First-principles data

When Y<sub>2</sub>Zn<sub>2</sub>O<sub>5</sub> (space group P-3m1) is calculated with r2SCAN, the cell volume (Z = 1) is 114.5 Å³ and the volume per atom is 12.72 Å³.
We ran r²SCAN+SOC on V2Ag (space group Fmmm) and found that its cell volume (12 atoms) is 175.6 Å³.
We ran PBE on ordered Sn<sub>1.5</sub>Ge<sub>2.5</sub>C (space group Imm2) and found that its cell volume (20 atoms) is 438.2 Å³.
When NbTi<sub>3</sub>Si<sub>2</sub>Ge<sub>2</sub> (space group Pmm2) is calculated with PET-OMAD-S (machine-learned potential), the cell volume (8 atoms) is 122.7 Å³ and the volume per atom is 15.34 Å³.
When BaNiZnF<sub>6</sub> (space group P312) is calculated with LDA+U, the cell volume (9 atoms) is 130.1 Å³ and the volume per atom is 14.45 Å³.
When Ga<sub>4</sub>In<sub>2</sub>N<sub>4</sub>SbP (space group Cm) is calculated with PET-OMat-S (machine-learned potential), the cell volume is 399.6 Å³ and the number of formula units Z is 2.
When Ru<sub>5</sub>GaAl<sub>6</sub> (space group Immm) is calculated with r2SCAN, the cell volume (24 atoms) is 323.5 Å³.
We ran r2SCAN on monoclinic InGaO<sub>3</sub> (space group C2/m) and found that its cell volume is 246.8 Å³ and its number of atoms in the cell is 20.